Simulation summary

Ni₂TiGe (space group P6₃/mmc) by r²SCAN -> CIE 1976 lightness 79, a* coordinate in CIELAB color space -2, CIE b* 0.00, C* (CIELAB color) 2